YCuS2 in Pnma, Zr on Y's site by r2SCAN with HSE06 band edges => (1+/0) CTL above the VBM 1.86 eV, (1+/0) CTL below the CBM 0.81 eV